HfW7 [P4/mmm], (102) surface plane by r²SCAN => surface energy γ 3.5 J/m2
O6P2Pt [Pmna], (001) surface plane, outermost layer a half layer of O, subsurface 2 O and PtP2 by r²SCAN => surface energy γ 1.0 J/m2
Co2Ge (dicobalt germanide) [P4/nmm], (001) surface plane, 5.8 Å thick film by r²SCAN => surface energy γ 1.2 J/m2
Fe5Si3 [I4/mcm], (110) surface plane by r²SCAN => surface energy γ 2.0 J/m2
GeSc2Se [I4_1/amd], (001) surface plane by r²SCAN => surface energy γ 0.8 J/m2
MgNi2O4 [I41/a], (110) surface, ending in half a plane of Mg over O by r²SCAN => surface energy γ 1.2 J/m2
ordered GeSe0.875S0.125 [P-1], (-112) surface plane by r²SCAN+rVV10 => surface energy γ 0.3 J/m2
CaF2SiTi [P3m1], (0001) surface plane by r²SCAN (remark: may be polar) => surface energy γ 0.4 J/m2
ordered Cd0.8Hg0.2S0.8Te0.2 [Cm], (010) surface plane, 4.2 Å thick film by LDA (remark: doubtful: it includes the strain energy of another functional's geometry) => surface energy γ 0.4 J/m2
CuLaPd [P-6m2], (0001) surface plane, outermost layer a half layer of La, subsurface PdCu by r²SCAN => surface energy γ 1.3 J/m2
Ga5Lu3Ni [P-62m], (11-20) surface plane, NSP calculation by r²SCAN => surface energy γ 1.4 J/m2
NaSc7V7O28(ClO4) [Fmm2], (100) surface by r²SCAN => surface energy γ 0.5 J/m2
BMn6Si2 [P-62m], (21-30) surface plane by r²SCAN => surface energy γ 2.1 J/m2
GeNiV [P2_1/m], (100) surface plane, 10.9 Å thick film by PET-OMat-S (machine-learned potential) => surface energy γ 1.6 J/m2
In2PdSr2 [C2/m], (001) surface plane, 11.0 Å thick film by HSEsol (remark: doubtful: it includes the strain energy of another functional's geometry) => surface energy γ 0.7 J/m2
NiNb2O6 (nickel(II) niobate) [P4_2/mnm], (001) surface plane, outermost layer a half layer of NiO2, subsurface NbO2 by r²SCAN+U => surface energy γ 1.2 J/m2